* RbLiPuCl5 (C2/c): r²SCAN+U volume of the conventional unit cell (Z = 4) 1019 Å³
* Cu2BiScSe4 (Amm2): WC cell volume (16 atoms) 395.5 Å³
* La4Se3 (R-3m): GGA-PBE volume of the conventional unit cell (hexagonal axes, 21 atoms) 663.6 Å³
* rock-salt InP (Fm-3m): LDA unit cell volume 162.0 Å³, number of formula units Z 4
* C2SiGe5 (Pm): MACE-MPA-0 (machine-learned potential) (remark: doubtful: it relaxed to a cell whose proportions differ from the given one's by over 8%) unit cell volume (8 atoms) 132.0 Å³, volume per atom 16.50 Å³
* Ta4Ru2C3N3 (P-62m): SevenNet-l3i5 (machine-learned potential) unit-cell volume (Z = 1) 132.4 Å³
* Mg5Co (C2/m): r²SCAN unit-cell volume 236.4 Å³, number of atoms in the cell 12
* TaZr3Co4 (Pmmm): MACE-MPA-0 (machine-learned potential) unit-cell volume 126.2 Å³, number of formula units Z 1
* α-bismuth(III) telluride: vdW-DF-cx volume of the conventional unit cell (hexagonal axes) 513.6 Å³, number of atoms in the cell 15, volume per atom 34.24 Å³
* PbSiO4 (F-43m): SevenNet-0 (machine-learned potential) cell volume V 601.0 Å³, number of atoms in the cell 24
* AlIn5Ga2Te4Se4 (Pm): PET-MAD-S 1.6+D3(BJ) (machine-learned potential) unit-cell volume 484.0 Å³, number of atoms in the cell 16
* PdNiIn2 (P4/mmm): vdW-DF-cx unit cell volume 65.74 Å³, number of formula units Z 1
* Ga4I7 (R-3m): PET-OMAD-S (machine-learned potential) unit cell volume (hexagonal axes, 66 atoms) 2498 Å³
* Hg4CdTeSe4 (R3m): r²SCAN+rVV10 volume of the conventional unit cell (hexagonal axes) 899.4 Å³, number of atoms in the cell 30
* L10 ZnPt (P4/mmm): r²SCAN+SOC conventional cell volume 28.25 Å³, number of atoms in the cell 2
* altaite (lead(II) telluride): PET-OMat-S (machine-learned potential) cell volume (8 atoms) 283.9 Å³, volume per atom 35.49 Å³